{"formula": "CdNiV", "sg": "Amm2, No. 38", "xc": "PBE", "volume of the unit cell [Å³]": 389.0, "number of formula units Z": 8}
{"formula": "kotulskite (PdTe)", "sg": "P6_3/mmc, No. 194", "xc": "PBEsol", "unit cell volume [Å³]": 84.07, "number of formula units Z": 2}
{"formula": "AlBiSb2S6", "sg": "R3m, No. 160", "xc": "LDA", "unit cell volume (hexagonal axes) [Å³]": 654.6, "number of formula units Z": 3}
{"formula": "Sn2SSe", "sg": "Pmn2_1, No. 31", "xc": "rVV10", "unit-cell volume [Å³]": 219.2, "number of formula units Z": 2}
{"formula": "LaNi2In", "sg": "Pmma", "xc": "PBEsol", "unit cell volume (8 atoms) [Å³]": 149.7}
{"formula": "CrPS4", "sg": "C2/m", "xc": "LDA", "unit cell volume [Å³]": 447.8, "number of atoms in the cell": 24}
{"formula": "KCuO2H2", "sg": "P2_1/c, No. 14", "xc": "r2SCAN+rVV10", "cell volume V (12 atoms) [Å³]": 155.8, "volume per atom [Å³]": 12.98}
{"formula": "CrMoW2C4", "sg": "Pmm2, No. 25", "xc": "MACE-MPA-0 (machine-learned potential)", "cell volume V [Å³]": 79.20, "number of formula units Z": 1}
{"formula": "Ga12Pt7Sr2", "sg": "P-6, No. 174", "xc": "BEEF-vdW", "unit-cell volume (21 atoms) [Å³]": 388.9}
{"formula": "MoWS2Te2", "sg": "P-6m2, No. 187", "xc": "rev-vdW-DF2", "unit cell volume [Å³]": 130.9, "number of formula units Z": 1, "volume per atom [Å³]": 21.81}
{"formula": "VZrHf2N4", "sg": "Pmmm, No. 47", "xc": "r²SCAN", "cell volume [Å³]": 90.17, "number of atoms in the cell": 8, "volume per atom [Å³]": 11.27}
{"formula": "Be3MgSe3Te", "sg": "Pmm2, No. 25", "xc": "PBEsol", "conventional cell volume [Å³]": 162.2, "number of formula units Z": 1, "volume per atom [Å³]": 20.27}